tetragonal PZT 50/50 (P4mm, No. 99)
functional: Meep, on r2SCAN with the gap of HSE06
efficiency of a flat lens's zone at 532 nm: 56.9 %